First-principles data

Q: What does r2SCAN+rVV10 shifted to the HSE06 gap give for monoclinic Pb₂Cl₃F (C2/m)?
A: The refractive index at 589 nm for light polarized along c is 2.03, the n(589 nm) for E ⊥ bc is 2.06 and the refractive index along the b axis at 589 nm is 2.06.

Q: What does r2SCAN shifted to the HSE06 gap give for orthorhombic Ca₃PbF₂ (Cmcm)?
A: The real part of the refractive index for E ∥ a at 589 nm is 2.55, the refractive index along the b axis at 589 nm is 4.09 and the refractive index at 589 nm for light polarized along c is 4.13.